AgAlGeSeS3 [P1, triclinic] by r2SCAN meta-GGA => unit cell volume 161.0 Å³, number of formula units Z 1
MgHf2O5 [Cmcm, orthorhombic] by SevenNet-0+D3(BJ) (machine-learned potential) => unit cell volume (Z = 4) 424.6 Å³, volume per atom 13.27 Å³
CaMgN12 [F222, orthorhombic] by DFT (PBEsol) => unit cell volume (56 atoms) 668.6 Å³
2H-MoTe2 by DFT-LDA => unit cell volume (6 atoms) 145.2 Å³
BAl6As6Sb [R3m, rhombohedral] by DFT (PBEsol) => unit cell volume (hexagonal axes, 42 atoms) 944.9 Å³
vacancy-ordered double perovskite Cs2PbCl6 [Fm-3m, cubic] by DFT (PBEsol) => unit cell volume 1132 Å³, number of formula units Z 4
cubic Sc2O3 by vdW-DF-cx => unit cell volume (80 atoms) 944.0 Å³
LiTi4N5 [C2/m, monoclinic] by r2SCAN meta-GGA => unit cell volume (Z = 2) 186.4 Å³
Ca2AlTaO6 [Fm-3m, cubic] by DFT (PBEsol) => unit cell volume (40 atoms) 449.6 Å³, volume per atom 11.24 Å³
Ag2AuVSe4 [P-42m] by AM05+U => unit cell volume 222.5 Å³, number of atoms in the cell 8
BaMgCdSb2 [F222] by r2SCAN meta-GGA => unit cell volume 620.3 Å³, number of formula units Z 4
Cs2Te [P42/mnm, tetragonal] by DFT (PBE) => unit cell volume (Z = 2) 443.8 Å³, volume per atom 73.96 Å³